DFT results

rhombohedral BaPdLiGa (space group R3m), in the BaPdCuGa lattice; DFT-HSE06; theoretical bandgap energy: 0.00 eV